GaC (P63/mmc); PET-OMAD-S (machine-learned potential); unit cell volume (Z = 2) 49.63 Å³; volume per atom 12.41 Å³
AlNb4B (P4/mcc, No. 124); r2SCAN; conventional cell volume 186.6 Å³; number of atoms in the cell 12
Y2CSe (R-3m, No. 166); r2SCAN+D3(BJ)-ATM+SOC; volume of the unit cell (hexagonal axes) 240.1 Å³; number of atoms in the cell 12
SrTiN2 (P4/nmm); r2SCAN; conventional cell volume 116.5 Å³; number of atoms in the cell 8; volume per atom 14.56 Å³